Computed values

Compound	Space group	Functional	Remark	Maximum spin polarization of the current over all directions [%]	Maximal altermagnetic spin-splitting energy [eV]	Average altermagnetic spin splitting [eV]
monoclinic CoO2	C2/m, monoclinic	r2SCAN+U+rVV10	not an altermagnet	0.00	0.00	0.000